First-principles data

Sc8InGa2 (space group Immm)
functional: r²SCAN
average QTAIM atomic volume of Sc: 16.1 Å³
average QTAIM atomic volume of In: 41.2 Å³
average QTAIM atomic volume of Ga: 36.9 Å³